Computed values

| Compound | Symmetry | System | Functional | Result |
|---|---|---|---|---|
| Sc12MoC7 | No. 148 | - | r²SCAN | volume 16.2 Å³/atom |
| K2NaPbF8 | No. 10 | - | r²SCAN | magnetic moment 0.08 μB/atom |
| NiPd12Cu3 | No. 123 | - | r²SCAN | site moments (Ni) 1.10 μB |
| Sr2Cu4InGe3 | No. 115 | - | r²SCAN | colour CIELAB (L*) 79; colour CIELAB (a*) 0.00; colour CIELAB (b*) 24; colour CIELAB (C*) 24 |
| Rh6PdPt5 | No. 71 | - | r²SCAN | net spin moment (with spin-orbit coupling) 0.00 μB per formula unit |
| CrVSe2Cl2 | No. 25 | - | HSE06 | theoretical least direct gap 0.89 eV |
| VNi8B2 | No. 12 | - | r²SCAN | plasma frequency 3.18 eV; rms Fermi velocity 2.61 ×10⁵ m/s; resistivity times mean free path 13.9 ×10⁻¹⁶ Ω m²; lowest plasma frequency 2.80 eV; highest plasma frequency 3.50 eV; resistivity times mean free path along best axis 12.3 ×10⁻¹⁶ Ω m² |
| GaSnTe | No. 166 | 2D slab, 2 layers | vdW-DF3-opt1 | density of states within about 0.2 eV of the Fermi level 0.135 states/eV per atom |
| CuSnSbS4 | No. 74 | - | HSE06 | theoretical band gap with spin-orbit coupling 0.00 eV |
| ZrNiRhGa | No. 119 | - | r²SCAN | unscreened plasma energy of free electrons 2.00 eV; least unscreened plasma energy over polarisations 1.66 eV; lowest plasmon 15.42 eV; sunlight absorbed by an opaque piece 46 %; daylight through a 10 nm film 15 %; width of hyperbolic range 0.00 eV |
| Gd2Si2O7 | No. 2 | at 600 K | r²SCAN | frequency below which heat is carried in 100 nm grains (50%) 72 cm-1; frequency below which heat is carried in 100 nm grains (90%) 406 cm-1 |
| La6O8Se | R-3 | - | r²SCAN | rms displacement at 298 K (La, c) 0.091 Å; rms displacement at 298 K (La, perpendicular to c) 0.082 Å; rms displacement at 298 K (O, c) 0.128 Å; rms displacement at 298 K (O, perpendicular to c) 0.104 Å; rms displacement at 298 K (Se, c) 0.075 Å; rms displacement at 298 K (Se, perpendicular to c) 0.079 Å |
| Sc2Ir5Sb | No. 55 | - | r²SCAN | resistivity times mean free path along worst axis 33.7 ×10⁻¹⁶ Ω m² |
| MgRuF6 | No. 148 | - | r²SCAN | bulk modulus 29 GPa |
| L10 CoPt | P4/mmm | - | r²SCAN | states at the Fermi level 0.70 per eV per atom |
| TiNbAl2 | No. 123 | 1 + 1 superlattice | r²SCAN | formation energy -0.41 eV/atom |